Simulation summary

- α-aluminum oxide in R-3c, rhombohedral, C_O-Zr_Al: r²SCAN binding energy (positive if they attract) (C_O(+2) + Zr_Al(+1) → C_O–Zr_Al(+3)) -0.24 eV, binding energy (positive if they attract) (C_O(+1) + Zr_Al(+1) → C_O–Zr_Al(+2)) 0.12 eV, binding energy (positive if they attract) (C_O(0) + Zr_Al(+1) → C_O–Zr_Al(+1)) 0.25 eV, binding energy (positive if they attract) (C_O(-1) + Zr_Al(+1) → C_O–Zr_Al(0)) 1.29 eV, binding energy (positive if they attract) (C_O(-2) + Zr_Al(+1) → C_O–Zr_Al(-1)) 2.21 eV
- cubic gallium(III) phosphide, O_P-Vac_P: r²SCAN (remark: the host may rearrange around O_P–v_P(0); O_P–v_P can rearrange into a lower defect; v_P can rearrange into a lower defect) binding energy (positive if they attract) (O_P(+1) + v_P(-1) → O_P–v_P(0)) 1.17 eV